First-principles data

Crystal; Space group; Theory; Remark; Magnetic moment [μB per formula unit]
Mn2Pt3Zn; P-3m1, no. 164; BEEF-vdW; not the ground state; 8.84